{"compound": "tetragonal AlBaSnZn2", "space_group": "I4mm", "method": "DFT-PBEsol", "bulk resistivity × MFP, basal plane [10⁻¹⁶ Ω m²]": 17.31, "out-of-plane (c-axis) ρλ product [10⁻¹⁶ Ω m²]": 18.47, "Voigt-Reuss-Hill Poisson ratio ν_VRH": 0.294, "polycrystalline P-wave velocity [km/s]": 3.839, "transverse acoustic velocity vT in polycrystalline form [km/s]": 2.074, "Debye temperature (elastic) [K]": 241.3}